DFT results

Ta2CrFe (#221) | PBEsol+DMFT | electronic specific-heat coefficient γ 9.788 mJ/(mol K²)
HfNbCGe (#164) | PBEsol+DMFT | electronic specific-heat coefficient γ 3.456 mJ/(mol K²)
MgTi3N (#221) | PBEsol+DMFT | electronic specific-heat coefficient γ 8.975 mJ/(mol K²)
NiSnBiSb (#6) | PBEsol+DMFT | electronic specific-heat coefficient γ 6.048 mJ/(mol K²)
CrRu5Si4 (#123) | PBEsol+DMFT (remark: not the ground state) | electronic specific-heat coefficient γ 29.81 mJ/(mol K²)
Ni2MoGa (P4/mmm) | DFT-r2SCAN | convex hull distance ΔE_hull 81 meV per atom | energy of cohesion 4.61 eV per atom | density of states at the Fermi energy 0.80 per eV per atom | γ_bare 7.56 mJ/(mol K²) | mass density 9.50 g/cm^3
Ti5Mo3 (Pmm2) | DFT-r2SCAN | convex hull distance ΔE_hull 60 meV per atom | energy of cohesion 5.07 eV per atom | density of states at the Fermi energy 1.42 per eV per atom | γ_bare 26.72 mJ/(mol K²) | mass density 6.69 g/cm^3
NiPd2Zn (#139) | DFT-r2SCAN | convex hull distance ΔE_hull 77 meV per atom | energy of cohesion 3.86 eV per atom | density of states at the Fermi energy 0.94 per eV per atom | γ_bare 8.84 mJ/(mol K²) | mass density 10.42 g/cm^3